Simulation summary

| formula | symmetry | theory | linear dichroism of the O K edge [Mb] | depth of the O K edge's first peak under the conduction band by the Bethe-Salpeter equation [eV] |
|---|---|---|---|---|
| Al2(C8H22N2)(PO4)2F2 | P-1, No. 2 | BSE on r²SCAN | 1.67 | 0.8 |